Within anisotropic Eliashberg theory in r²SCAN, La₄As₃ in I4/mmm is found to have a Tc (anisotropic Eliashberg, r2SCAN) of 3.5 K. In the lab, La4As3 (anti-Th3P4 type, I-43d) shows a superconducting temperature of 0.65 K.